Computed values

The Cl_O defect in tetragonal lead(II) titanate (P4mm) (on the 1b lattice site at 0.5, 0.5, 0.84) was studied in r2SCAN with HSE06 band edges (remark: further charges may be stable), where its unpaired electron count at charge +1 equals 0.00 and its unpaired electron count at charge 0 equals 1.
Within HSE06 hybrid DFT, magnesium pyrovanadate (C2/m) is found to have a calculated minimum direct band gap of 4.351 eV.
Within r2SCAN meta-GGA, YSc3Mg12 (P4/mmm) is found to have an average volume of yttrium atoms by Bader partitioning of 23.0 Å3, an average volume of scandium atoms by Bader partitioning of 18.8 Å3 and an average volume of magnesium atoms by Bader partitioning of 24.8 Å3.
Ba8Bi4OF2 (I4/mmm) was studied in HSE06+SOC, where its intrinsic conductivity per unit relaxation time (σ/τ) at T = 300 K equals 0.0011 ×10¹⁸ per Ω m s, its intrinsic conductivity per unit relaxation time (σ/τ) at T = 600 K equals 0.097 ×10¹⁸ per Ω m s and its intrinsic conductivity per unit relaxation time (σ/τ) at T = 900 K equals 0.53 ×10¹⁸ per Ω m s.
Na2AmO2(BO3) (Cmcm) was studied in r2SCAN meta-GGA, where its Am spin moment magnitude (with SOC) equals 3.31 μB.
Within r2SCAN+rVV10, amorphous 57Ta2O5-43Bi2O3 (mol%) (remark: a learned potential made the glass; this method failed its lab check; its conductivities tend to be low) is found to have a k_AF (T = 100 K) of 0.317 W/m·K, a k_AF (T = 150 K) of 0.426 W/m·K, a k_AF (T = 200 K) of 0.508 W/m·K, a k_AF (T = 250 K) of 0.568 W/m·K, a k_AF (T = 400 K) of 0.668 W/m·K and a k_AF (T = 500 K) of 0.700 W/m·K.
Within r2SCAN with HSE06 band edges, the La_Sr defect in delta-strontium metasilicate (Wyckoff position 2i (0.24, 0.25, 1.0), at the chemical potential limit that most favours the defect) (remark: further charges may be stable) is found to have an E_f(q = +1, E_F = E_VBM) of -4.11 eV.
Within r2SCAN+rVV10, amorphous As33Ga12Se55 (remark: a learned potential made the glass) is found to have a specific mass of 4.52 g/cm³.
Within r2SCAN meta-GGA, PdAuZn (Cm) (remark: without LO-TO splitting) is found to have an ω_max(Γ) of 190 1/cm.
Within r2SCAN meta-GGA, amorphous Si5B35N30H30 (ρ = 1.649 g/cm³) (remark: a learned potential made the glass) is found to have a zero-frequency dielectric constant of 4.68.
Within r2SCAN with HSE06's shift, amorphous Ge35Se65 (remark: a learned potential made the glass) is found to have a n(1550 nm) of 2.540.
Within HSE06+SOC, holes in the valence band of HfOSe (P2_13) is found to have a thermopower at 900 K for a doping level of 1e+18 cm⁻³ of 666 uV/K, a thermopower at 900 K for a doping level of 1e+19 cm⁻³ of 468 uV/K, a thermopower at 900 K for a doping level of 1e+20 cm⁻³ of 274 uV/K and a thermopower at 900 K for a doping level of 1e+21 cm⁻³ of 111 uV/K.
Within r2SCAN+rVV10, amorphous 72.4Al2O3-27.6HfO2 (mol%) (remark: a learned potential made the glass) is found to have a 300 K min. thermal conductivity (Cahill-Pohl) of 1.3 W/m·K, a Cahill–Pohl κ_min in the high-temperature limit of 1.6 W/m·K, a speed of sound (longitudinal) of 6.76 km s⁻¹ and a shear wave velocity of 3.75 km s⁻¹.
Within r2SCAN+U+rVV10, CsMn4Cl9 (I4_1/a) is found to have a modulus of the manganese nuclear quadrupole coupling e²Qq/h of 10.1 MHz and a position of the highest-frequency peak in the manganese NQR spectrum of 2.77 MHz.
HfCu2Au (Pmmn) was studied in r2SCAN meta-GGA, where its DOS at the Fermi level equals 0.47 per eV per atom.
Within r2SCAN shifted to the HSE06 gap, Rb4Be3O5 (C2/c) is found to have a direct absorption edge (α = 1 μm⁻¹) of 4.89 eV, a calculated onset energy in excess of the band gap E_g of 0.30 eV, a direct absorption edge (α = 10 μm⁻¹) of 6.19 eV, a 589 nm absorption coefficient due to k-conserving transitions of 0.00 per μm and a limiting efficiency of a 0.5-micrometre-thick solar cell based on the direct absorption spectrum of 0.0 %.